Computed values

crystal; symmetry; functional; result
tetragonal ScHfFeCu; P4mm; DFT-r2SCAN; conventional cell volume (4 atoms) 65.44 Å³
rhombohedral tungsten(VI) oxide (WO₃); R3̄c; DFT-r2SCAN; volume of the unit cell (hexagonal axes, Z = 6) 313.4 Å³